TiBi [P63/mmc], (10-10) surface, ending in Bi over 2 Ti / r2SCAN meta-GGA / mean tensile surface stress (τ<sub>11</sub> + τ<sub>22</sub>)/2: 1.1 N/m
La2Pd3ZnSn4(112) slab [P-4m2], terminated by PdSn over La2PdZnSn2 / r2SCAN meta-GGA / mean tensile surface stress (τ<sub>11</sub> + τ<sub>22</sub>)/2: 1.4 N/m
ordered CoGa<sub>0.75</sub>Al<sub>0.25</sub> [P4/mmm], (100)-oriented surface, outermost layer a half-occupied layer of Co, subsurface Ga<sub>3</sub>Al / r2SCAN meta-GGA / mean tensile surface stress (τ<sub>11</sub> + τ<sub>22</sub>)/2: 1.5 N/m
CuNiF<sub>5</sub> [P-1], (01-1)-oriented surface, outermost layer F, subsurface F and CuNiF / r2SCAN meta-GGA / mean tensile surface stress (τ<sub>11</sub> + τ<sub>22</sub>)/2: 0.6 N/m
Ca<sub>5</sub>Pt<sub>4</sub>Au [P4/mmm], (001)-oriented surface, outermost layer a half-occupied layer of Au, subsurface Ca / r2SCAN meta-GGA / mean tensile surface stress (τ<sub>11</sub> + τ<sub>22</sub>)/2: 0.1 N/m
Ti<sub>6</sub>N<sub>5</sub> [C2/m], (131)-oriented surface, outermost layer Ti<sub>6</sub>N<sub>5</sub>, subsurface Ti<sub>6</sub>N<sub>5</sub> / r2SCAN meta-GGA / mean tensile surface stress (τ<sub>11</sub> + τ<sub>22</sub>)/2: 4.2 N/m
Al<sub>2</sub>Ti<sub>7</sub>O<sub>15</sub> [C2/m], (010)-oriented surface, outermost layer Al<sub>2</sub>Ti<sub>7</sub>O<sub>15</sub>, subsurface Al<sub>2</sub>Ti<sub>7</sub>O<sub>15</sub> / r2SCAN meta-GGA / mean tensile surface stress (τ<sub>11</sub> + τ<sub>22</sub>)/2: -0.5 N/m
sodium tetrahydroxyzincate (Na<sub>2</sub>Zn(OH)<sub>4</sub>) [P2<sub>1</sub>/c], (001)-oriented surface, outermost layer H (out of OH), subsurface O, H, Na, O (out of OH) and Zn / r2SCAN meta-GGA / mean tensile surface stress (τ<sub>11</sub> + τ<sub>22</sub>)/2: 0.1 N/m